First-principles data

## scandium gallium fluoride Sc2GaF9 (P-3m1, No. 164)
r²SCAN results
conventional cell volume (12 atoms): 185.0 Å³
volume per atom: 15.41 Å³

## vanadium tungsten oxide V2WO8 (Cm, No. 8)
r²SCAN results
conventional cell volume: 285.5 Å³
number of formula units Z: 2

## Fr2Li3At5 (C2/m)
r2SCAN+rVV10 results
conventional cell volume (20 atoms): 839.6 Å³

## AlBeHgCuTe4 (I-4, No. 82)
r²SCAN results
conventional cell volume (Z = 2): 446.1 Å³